Calculated properties

tetragonal SnMgTm (I4/mmm) by r²SCAN => permittivity at 633 nm (ε1) 7.1, permittivity at 633 nm (ε2) 15
monoclinic RuBaO$_{4}$F (C2/m), oxygen-site nitrogen (site 3 of 3), 1 out of 16 by HSE06 (remark: doubtful) => calculated widest gap near the Fermi level 1.526 eV
trigonal VWN (P3m1) by LDA => energy of formation -0.86 eV/atom
tetragonal SnAg$_{3}$ (I4/mmm) by r²SCAN => phonon energy below which half of the resistivity at 77 K lies 8.5 meV
monoclinic Au$_{4}$AgCu$_{7}$ (C2/m) by r²SCAN => plasma frequency 6.35 eV, rms Fermi velocity 9.33 ×10⁵ m/s, resistivity times mean free path 11.9 ×10⁻¹⁶ Ω m², lowest plasma frequency 5.90 eV, highest plasma frequency 6.72 eV, resistivity times mean free path along best axis 10.7 ×10⁻¹⁶ Ω m²
trigonal SnCdBi$_{2}$S$_{5}$ (P3m1) by r²SCAN => density 5.94 g/cm³, energy above competing phases 54 meV/atom, cohesive energy 3.10 eV/atom
α-V2O5 (Pmmn), neutral V vacancy, V-rich by r²SCAN+rVV10 => defect formation energy 11.52 eV
rhombohedral Ge$_{3}$Si$_{4}$C$_{3}$ (R3m), at 1.5 GPa by GFN1-xTB (tight binding) => density of states within about 0.2 eV of the Fermi level 0.118 states/eV per atom